Task: estimate the DFT-r2SCAN result for Pt₂HfAl (P6₃/mmc).
Answer: cell volume V 135.4 Å³, number of atoms in the cell 8 and volume per atom 16.93 Å³

Task: estimate the PW91 result for rock-salt strontium monoselenide.
Answer: cell volume V 249.3 Å³, number of atoms in the cell 8 and volume per atom 31.17 Å³

Q: What does SevenNet-l3i5 (machine-learned potential) give for NbPd4 (I4/m)?
A: The cell volume V (10 atoms) is 157.6 Å³ and the volume per atom is 15.76 Å³.

Task: estimate the DFT-PBEsol result for Rh₃Co₄ (R3m).
Answer: cell volume V (hexagonal axes) 251.8 Å³ and number of formula units Z 3

Task: estimate the MACE-MPA-0 (machine-learned potential) result for YInSc₂Al₂N₆ (C2).
Answer: cell volume V (Z = 2) 271.8 Å³

Task: estimate the DFT-HSE06 result for Na2HgS2 (I4/mmm).
Answer: cell volume V (10 atoms) 263.5 Å³

Q: What does r2SCAN+rVV10 give for BaAg2Si (R3m)?
A: The cell volume V (hexagonal axes, Z = 3) is 305.0 Å³.

Q: What does r2SCAN+rVV10 give for chromium(III) oxyhydroxide (CrO(OH)) (Pca2₁)?
A: The cell volume V (Z = 4) is 124.0 Å³.